At the r2SCAN level, YSc5Ni4 (P4/mmm, #123) shows a worst-axis ρ_0λ of 11.4 ×10⁻¹⁶ Ω m².
According to r2SCAN, ordered Ba0.2Sr0.8In (P4/mmm, #123) has a G-modulus of 20.3 GPa, a modulus of elasticity of 48.3 GPa, a Poisson's ratio of 0.19, a ρ of 5.07 g/cc, a B of 26.0 GPa and an elastic anisotropy index Aᵁ of 0.67.
According to HSE06 + SOC, valence-band holes in chalcopyrite BeGeAs2 has a peak thermoelectric power factor per relaxation time at room temperature for a thermopower magnitude of 100 μV/K or more of 6.2 ×10¹⁰ W/(m K² s), a peak thermoelectric power factor per relaxation time at 600 K for a thermopower magnitude of 100 μV/K or more of 25 ×10¹⁰ W/(m K² s) and a peak thermoelectric power factor per relaxation time at 900 K for a thermopower magnitude of 100 μV/K or more of 54 ×10¹⁰ W/(m K² s).
At the r2SCAN level, La8RhIr4 (R-3m, #166) shows a logarithmic volume derivative of the magnetic moment of -3.66 and a B of 40.1 GPa.
According to r2SCAN, GdFe2Si2 (I4/mmm, #139) (keeping the LaFe2Si2 lattice) (remark: doubtful) has a min. optical phonon freq. at Γ (imag. as negative) of 115.1 cm⁻¹.
According to r2SCAN, VCrP (P-62m, #189) has a number of electrons in occupied 3d states per V atom of 4.0, a vanadium 3d band centre (filled states only, Fermi level at zero) of -2.70 eV, a number of electrons in occupied 3d states per Cr atom of 5.4, a chromium 3d band centre (filled states only, Fermi level at zero) of -2.49 eV, a number of electrons in occupied 3p states per P atom of 3.6 and a phosphorus 3p band centre (filled states only, Fermi level at zero) of -5.62 eV.
At the r2SCAN level, Ti3TaC (C2/m, #12) shows an EFG V_zz (Ta) of -11.8 ×10²¹ V/m², an asymmetry parameter of the electric field gradient at Ta of 0.77, a magnitude of the Ta quadrupole coupling constant of 902 MHz, a highest nuclear quadrupole resonance frequency of tantalum of 181 MHz, an EFG V_zz (C) of -0.41 ×10²¹ V/m² and an asymmetry parameter of the electric field gradient at C of 0.73.
At the r2SCAN level, Sr2TiIrO6 (C2/m, #12) (remark: without LO-TO splitting) shows an ω_max(Γ) of 813 cm⁻¹.